Computed values

When Pb3TiO5 (space group P4mm, No. 99) is calculated with derived from HSE06, and from the study of self-trapping (r2SCAN+rVV10, with the carrier's self-interaction removed), with any spin-orbit correction, the calculated E_g (incl. any SOC shift) − small electron polaron level depth is 1.09 eV.
We ran derived from HSE06, and from the study of self-trapping (r2SCAN, with the carrier's self-interaction removed), with any spin-orbit correction on LiNbO3-type ZnTiO3 (space group R3c, No. 161) and found that its calculated E_g (incl. any SOC shift) − small electron polaron level depth is 3.37 eV.
When Sr3TeO6 (space group R-3, No. 148) is calculated with derived from HSE06, and from the study of self-trapping (r2SCAN, with the carrier's self-interaction removed), with any spin-orbit correction, the calculated E_g (incl. any SOC shift) − small electron polaron level depth is 2.57 eV.